DFT results

- LiCuO2 (R-3m): r2SCAN+U volume of the unit cell (hexagonal axes) 102.6 Å³, number of atoms in the cell 12, volume per atom 8.550 Å³